Simulation summary

Calculations on defect chalcopyrite CdGa2Te4 [I-4] with r2SCAN+rVV10 yield a κL along the highest-κ direction at 300 K (r2SCAN, BTE) of 3.84 W m⁻¹ K⁻¹.
With r2SCAN, we obtain for wurtzite zinc telluride a κL along the highest-κ direction at 300 K (r2SCAN, BTE) of 16.20 W m⁻¹ K⁻¹.